Pr3Al4Si6 (space group P-3m1); r²SCAN; PDOS(E$_F$) of praseodymium 5d orbitals per eV per atom of Pr: 0.56; PDOS(E$_F$) of aluminum 3p orbitals per eV per atom of Al: 0.10; PDOS(E$_F$) of silicon 3p orbitals per eV per atom of Si: 0.15